DFT results

TiNb₇Ga₂₄ (space group No. 123), dilute Ti dopant
functional: DFT (r2SCAN)
enthalpy of solution of the dopant: -1.69 eV
enthalpy of solution of the dopant at saturation: -0.07 eV
change in supercell volume induced by a single dopant atom: -1.2 Å^3
vacancy–solute binding energy Eb: -0.06 eV

TaMoSi₂P₂ (space group No. 99)
functional: DFT (PBEsol)
atomic volume: 14.4 Å3/atom

La3Ni2Si4 (space group C2/m)
functional: DFT (r2SCAN)
ħω_p (intraband, unscreened): 3.17 eV
lowest unscreened intraband plasma energy over electric-field directions: 2.15 eV
lowest-energy plasmon: 14.17 eV
solar absorptance at zero transmittance: 46 %
T_vis of a 10 nm film: 29 %
hyperbolic bandwidth: 0.00 eV

ScZrAg₄Ga₂ (space group No. 187)
functional: DFT (LDA)
remark: doubtful: it includes the strain energy of another functional's geometry
formation energy from the elements: -0.24 eV/atom

parakeldyshite (Na₂ZrSi₂O₇) (space group No. 2), calculated at 300 K
functional: DFT (r2SCAN)
cubic-to-harmonic force ratio in percent at classical thermal displacements: 14
percentage share of four-phonon interactions in the scattering of heat-conducting phonons: 18
percentage of lattice thermal conductivity from wave-like tunnelling: 30

normal spinel dilithium tetrachlorozincate, conduction electrons
functional: HSE06 with spin–orbit coupling
maximum PF/τ at 300 K with a Seebeck coefficient of at least 100 μV/K in magnitude: 2.7 ×10¹⁰ W/(m K² s)
maximum PF/τ at 600 K with a Seebeck coefficient of at least 100 μV/K in magnitude: 12 ×10¹⁰ W/(m K² s)

amorphous Al₂MgO₄, osmium incorporated on the magnesium site (Os_{Mg}), avg. over sites
functional: DFT (r2SCAN)
remark: the same calculation in HSE06 failed its lab check; a learned potential made the glass
(3+/2+) level relative to the valence band maximum: 0.29 eV
(2+/+) level relative to the valence band maximum: 1.33 eV
(+/0) level relative to the valence band maximum: 2.45 eV
acceptor ionization energy (0/−): 3.46 eV

ZnTa2O6 (space group P42/mnm), neutral Zn vacancy, Zn-rich
functional: DFT (r2SCAN)
unrelaxed formation energy E_f: 7.37 eV
total magnetic moment change ΔM: 0.0 μ_B